At the BEEF-vdW level, Mn2NiSn3 (space group Cmmm) (remark: other calculations of this phase find no net moment) shows a net magnetic moment of 4.77 μB/formula unit.